compound & symmetry & theory & remark & result \\
\hline
rhombohedral La$_{2}$ZnPtO$_{6}$ & R$\bar{3}$, No. 148 & r²SCAN & - & isochoric heat capacity (50 K) 47 J/(mol K); isochoric heat capacity (100 K) 104 J/(mol K); isochoric heat capacity (200 K) 171 J/(mol K); isochoric heat capacity (298 K) 204 J/(mol K); isochoric heat capacity (600 K) 236 J/(mol K); isochoric heat capacity (1000 K) 244 J/(mol K) \\
orthorhombic ordered In$_{0.2}$Al$_{0.8}$As$_{0.6}$Sb$_{0.4}$ & Imm2, No. 44 & GGA-PBEsol & - & lowest optical phonon at the zone centre (negative if imaginary) 47.05 cm⁻¹; mean linear thermal expansion coefficient at 300 K 3.372 10⁻⁶/K; mean Grüneisen parameter at 300 K 0.428; heat capacity at constant pressure at 300 K 45.54 J/(mol K); entropy at 298.15 K 66.24 J/(mol K) \\
orthorhombic La$_{3}$Pt$_{3}$Si$_{7}$ & Amm2, No. 38 & r²SCAN & - & energy above hull 3 meV/atom; cohesive energy 5.75 eV/atom; states at Fermi level 0.35 per eV per atom; unenhanced Sommerfeld coefficient 10.8 mJ/(mol K²); density 8.00 g/cm³; formation energy with spin-orbit coupling -1.012 eV/atom \\
TaVGeC & P63mc & r²SCAN & - & energy above hull 22 meV/atom; cohesive energy 6.55 eV/atom; states at Fermi level 0.38 per eV per atom; unenhanced Sommerfeld coefficient 3.60 mJ/(mol K²); density 10.12 g/cm³; formation energy with spin-orbit coupling -0.522 eV/atom \\
cubic ZrNbAl$_{4}$ & F$\bar{4}$3m, No. 216 & r²SCAN & - & energy above hull 55 meV/atom; cohesive energy 4.89 eV/atom; states at Fermi level 0.34 per eV per atom; unenhanced Sommerfeld coefficient 4.74 mJ/(mol K²); density 4.86 g/cm³ \\
orthorhombic Fe$_{5}$B$_{2}$ & Cmmm, No. 65 & r²SCAN & - & isochoric heat capacity (50 K) 11.2 J/(mol K); isochoric heat capacity (100 K) 54.6 J/(mol K); isochoric heat capacity (200 K) 111.3 J/(mol K); isochoric heat capacity (298 K) 137.2 J/(mol K); isochoric heat capacity (600 K) 163.1 J/(mol K); isochoric heat capacity (1000 K) 170.1 J/(mol K) \\
orthorhombic Ba$_{3}$Bi$_{2}$O & Cmcm, No. 63 & r2SCAN+rVV10 & - & energy above hull 58 meV/atom; cohesive energy 4.09 eV/atom; states at Fermi level 0.19 per eV per atom; unenhanced Sommerfeld coefficient 2.64 mJ/(mol K²); density 6.67 g/cm³; formation energy with spin-orbit coupling -1.669 eV/atom \\
Eu2MgSi2O7 & P-421m & r²SCAN & - & vibrational entropy (50 K) 23 J/(mol K); vibrational entropy (100 K) 71 J/(mol K); vibrational entropy (200 K) 163 J/(mol K); vibrational entropy (298 K) 239 J/(mol K); vibrational entropy (600 K) 408 J/(mol K); vibrational entropy (1000 K) 550 J/(mol K) \\
cubic Sc$_{4}$P$_{3}$Se & Pm$\bar{3}$m, No. 221 & GGA-PBEsol & - & lowest optical phonon at the zone centre (negative if imaginary) 118.2 cm⁻¹; mean linear thermal expansion coefficient at 300 K 10.16 10⁻⁶/K; mean Grüneisen parameter at 300 K 1.554; heat capacity at constant pressure at 300 K 182.88 J/(mol K); entropy at 298.15 K 199.92 J/(mol K) \\
Zr$_{18}$Hf$_{8.7}$La$_{8}$O$_{65.3}$ glass & - & r2SCAN+rVV10 & a learned potential made the glass & vibrational entropy at 300 K 2.50 k_B per atom; zero-point energy 63.9 meV/atom \\
orthorhombic CaGe & Cmcm, No. 63 & r²SCAN & - & energy above hull 17 meV/atom; cohesive energy 3.72 eV/atom; states at Fermi level 0.39 per eV per atom; unenhanced Sommerfeld coefficient 1.84 mJ/(mol K²); density 3.79 g/cm³ \\
rhombohedral BaMg$_{2}$Ag$_{2}$In$_{2}$ & R$\bar{3}$m, No. 166 & r²SCAN & - & energy above hull 94 meV/atom; cohesive energy 2.59 eV/atom; states at Fermi level 0.35 per eV per atom; unenhanced Sommerfeld coefficient 5.81 mJ/(mol K²); density 5.73 g/cm³ \\
orthorhombic Sr$_{2}$SnSe$_{3}$F$_{2}$ & Pnma, No. 62 & r²SCAN & - & vibrational entropy (50 K) 39.2 J/(mol K); vibrational entropy (100 K) 110.4 J/(mol K); vibrational entropy (200 K) 220.8 J/(mol K); vibrational entropy (298 K) 293.6 J/(mol K); vibrational entropy (600 K) 429.6 J/(mol K); vibrational entropy (1000 K) 530.4 J/(mol K) \\
monoclinic SrCo$_{3}$(P$_{2}$O$_{7}$)$_{2}$ & P2$_{1}$/c, No. 14 & r2SCAN+U & - & vibrational entropy (50 K) 20 J/(mol K); vibrational entropy (100 K) 88 J/(mol K); vibrational entropy (200 K) 238 J/(mol K); vibrational entropy (298 K) 367 J/(mol K); vibrational entropy (600 K) 662 J/(mol K); vibrational entropy (1000 K) 917 J/(mol K) \\
rhombohedral cesium hexafluoroaurate(V) (CsAuF6) & R$\bar{3}$, No. 148 & r²SCAN & - & isochoric heat capacity (50 K) 64.0 J/(mol K); isochoric heat capacity (100 K) 101.6 J/(mol K); isochoric heat capacity (200 K) 144.8 J/(mol K); isochoric heat capacity (298 K) 166.4 J/(mol K); isochoric heat capacity (600 K) 189.6 J/(mol K); isochoric heat capacity (1000 K) 196.0 J/(mol K) \\
monoclinic CCPSe (CuCrP2Se6) & C2/c, No. 15 & harmonic phonons (r2SCAN+rVV10, with PBEsol+U's Born charges) & - & ratio of the lowest phonon gap's upper edge to its lower (1 if there is no gap) by r2SCAN 1.24; zero-point energy by r2SCAN 34.3 meV per atom; vibrational entropy at 298 K by r2SCAN 367 J/(mol K); harmonic heat capacity at 298 K by r2SCAN 228 J/(mol K) \\